We ran DFT (PBEsol) on monoclinic Zn₂Ca₃P₄ (C2/m) and found that its formation enthalpy is -0.89 eV per atom.

We ran r2SCAN meta-GGA on the (010) face of monoclinic AlAg₂F₆ (P2₁/c) (half a plane of F termination above F, F, Ag, Al, Ag, F, F, 2 F and F) and found that its magnetic moment within the atomic spheres of the uppermost Ag atoms is 0.22 μB.

We ran r2SCAN+rVV10 on the (12-31) surface of InBi2 (P-3m1) (remark: perhaps lowered by a distortion) and found that its E_surf is 0.45 J/m^2.

When monoclinic Al₃InP₂As₂ (Cm) is calculated with HSE06 hybrid DFT, the calculated VBM–CBM gap is 2.15 eV.

We ran r2SCAN meta-GGA on monoclinic WSb₂S (C2/m) and found that its calculated band gap with SOC is 0.00 eV.

We ran HSE06 hybrid DFT on triclinic C₁₄H₆Cl₂CuN₂O₈ (P-1) and found that its calculated minimum direct band gap is 3.56 eV.

When trigonal Ga₃FeN₄ (P3m1) is calculated with r2SCAN meta-GGA, the bulk modulus B is 191 GPa.

We ran r2SCAN + SOC on electrons in BaBOF3 (P21/c) and found that its peak τ-scaled power factor σS²/τ at 300 K under the constraint abs(S) ≥ 100 μV K⁻¹ is 3.1 ×10¹⁰ W/(m K² s).

When tetragonal CdK₂H₄ (I4/mmm) is calculated with DFT (PBEsol), the GH is 16.18 GPa, the Hill Young's modulus EH is 40.00 GPa, the elastic stiffness c11 is 48.10 GPa, the elastic stiffness c12 is 17.20 GPa and the elastic stiffness c13 is 14.21 GPa.

When rhombohedral InB₄NP₄ (R3m) is calculated with PET-MAD-S 1.6 (machine-learned potential), the elastic stiffness c44 is 73.09 GPa, the polycrystalline Poisson's ratio ν (Hill average) is 0.222, the polycrystalline longitudinal elastic wave velocity vl is 8.651 km/s, the speed of sound (shear waves, polycrystal) is 5.169 km/s and the Debye temperature derived from elastic moduli is 733.4 K.

When BaSr2Ag2 (P4/mbm) is calculated with r2SCAN meta-GGA, the luminous transmittance of a 10 nm thick film is 41 %, the spectral width of the hyperbolic regime is 0.00 eV and the mean interband ε″ (800–2500 nm) is 32.

When tetragonal InZnY₂ (P4/mmm) is calculated with r2SCAN meta-GGA, the NN Y–Zn separation is 3.09 angstrom and the NN Y–In separation is 3.25 angstrom.

We ran r2SCAN meta-GGA on rhombohedral potassium hexahydroxoplumbate(IV) (K₂Pb(OH)₆) (R-3) and found that its average QTAIM atomic volume of K is 19.0 Å^3, its average QTAIM atomic volume of Pb is 13.9 Å^3, its average QTAIM atomic volume of O is 16.7 Å^3 and its average QTAIM atomic volume of H is 1.9 Å^3.

We ran RPBE on LiBi2Te4 (R-3m) (remark: on (0001)) and found that its potential of zero charge (RPBE) is 0.56 V and its areal double-layer capacitance Cdl from DFT-RPBE is 13.7 μF/cm².

When NiAu2F8 (C2) is calculated with r2SCAN+U+rVV10, the NN Au–F separation is 1.91 angstrom and the NN Ni–F separation is 1.98 angstrom.

When cubic Pd₃V (Pm-3m) (+2.25% strain applied along the [111] axis) is calculated with HISS (remark: not the ground state; doubtful), the softest optical mode frequency at q = 0 (negative if unstable) is 122.3 cm^-1.

We ran r2SCAN meta-GGA on cubic AgPd₄La (F-43m) and found that its unscreened plasma frequency is 4.00 eV, its Fermi-surface rms average of vF is 3.55 ×10⁵ m/s and its figure of merit ρ0λ is 12.4 ×10⁻¹⁶ Ω m².

We ran r2SCAN meta-GGA on Zr2Ti2SbAs (I4mm) and found that its bulk modulus B is 132 GPa.

When hexagonal ZnPtBa (P-6m2) is calculated with r2SCAN meta-GGA, the elastic stiffness constant C11 is 100 GPa, the elastic stiffness constant C12 is 64.2 GPa, the elastic stiffness constant C13 is 36.2 GPa, the elastic stiffness constant C33 is 72.3 GPa and the elastic stiffness constant C44 is 25.3 GPa.

We ran HSE06 hybrid DFT on phosphorus at the sulfur position in rhombohedral potassium lanthanum sulfide (KLaS₂) (R-3m) and found that its charge-state transition level (0/1-) referenced to the VBM is 1.59 eV and its charge-state transition level (0/1-) under the CBM is 1.90 eV.

We ran HSE06 hybrid DFT on monoclinic SnFe₃Li₂O₈ (Cc) and found that its calculated minimum direct band gap is 1.55 eV and its calculated band gap with SOC is 1.23 eV.

When Ti3Si5C8 (P3m1) is calculated with PET-MAD-S 1.6 (machine-learned potential), the softest optical mode frequency at q = 0 (negative if unstable) is 68.21 cm^-1, the Tr(κL)/3 at 300 K is 107.6 W/(m·K), the lattice thermal conductivity perpendicular to the c axis at 300 K is 138.9 W/(m·K), the κph ∥ c at 300 K is 44.98 W/(m·K) and the κl,avg (300 K, no isotope scattering) is 120.3 W/(m·K).

We ran r2SCAN+rVV10 on monoclinic C₅H₆CdCl₃N₃O₂ (C2/c) and found that its energy above the hull (EAH) is 300 meV per atom, its crystal binding energy relative to isolated atoms is 4.31 eV per atom and its mass per unit volume is 2.31 g cm⁻³.

We ran r2SCAN meta-GGA on tetragonal AgFr₂F₈ (I4/mmm) and found that its magnetic moment per atom is 0.00 Bohr magnetons per atom.